Within DFT-r2SCAN, CaScAs in P4/nmm is found to have an average Bader charge of Ca of 1.35 e, an average Bader charge of Sc of 0.78 e and an average Bader charge of As of -2.13 e.

Within rVV10, Sn2TiSSe5 in P3m1 is found to have an average volume per atom of 25.2 A^3/atom.

Within r2SCAN with HSE06 band edges, the V_O defect in ScAlCO in P6_3mc (remark: further charges may be stable) is found to have a donor level (1+/0) above Ev of 0.75 eV and a donor level (1+/0) below Ec of 1.43 eV.

Within r2SCAN+rVV10, Ca3Rh2Bi4 in C2/m is found to have a formation enthalpy of -0.63 eV atom⁻¹.